tetragonal La5Ge2Bi (I4/mcm)
functional: DFT-r2SCAN
principal component of the electric field gradient at the germanium site: -4.87 ×10²¹ V/m²
germanium electric field gradient (EFG) asymmetry parameter: 0.51
modulus of the germanium nuclear quadrupole coupling e²Qq/h: 23.1 MHz
highest nuclear quadrupole resonance frequency of germanium: 3.76 MHz
principal component of the electric field gradient at the bismuth site: 1.33 ×10²¹ V/m²
bismuth electric field gradient (EFG) asymmetry parameter: 0.00

tetragonal YMgRh2 (P4/mmm)
functional: DFT-r2SCAN
g(E_F): 0.35 per eV per atom

monoclinic Ta4ReTe10 (Cm)
functional: HISS
average DOS within approximately ±0.4 eV of the Fermi level: 0.312 states/eV per atom

Rb2CrBr4 (I4/mmm), on the lattice of Rb2CrCl4
functional: PBEsol+DMFT
maximum long-time d-shell magnetic moment in the paramagnetic phase: 3.936 Bohr magnetons
max. d-shell μ_inst: 4.038 Bohr magnetons

RhSn (P63/mmc)
functional: DFT-PBEsol
remark: doubtful
average Fermi velocity: 7.864 10⁵ m/s

As (0001) on top of HfSiO4 (101)
functional: r2SCAN+rVV10
remark: this method failed a lab check: work of separation
work per unit area to separate the interface into two free surfaces: 0.57 J/m^2

SrMgBe2H8 (P-3)
functional: DFT-r2SCAN
modulus of the magnesium nuclear quadrupole coupling e²Qq/h: 4.41 MHz
highest nuclear quadrupole resonance frequency of magnesium: 1.32 MHz
principal component of the electric field gradient at the beryllium site: 0.033 ×10²¹ V/m²
beryllium electric field gradient (EFG) asymmetry parameter: 0.00
modulus of the beryllium nuclear quadrupole coupling e²Qq/h: 0.042 MHz
highest nuclear quadrupole resonance frequency of beryllium: 0.021 MHz

orthorhombic LaRh3SiB (Cmcm)
functional: DFT-r2SCAN
color coordinate L*: 75
CIELAB a*: 2
b*: 0.00
CIELAB chroma: 2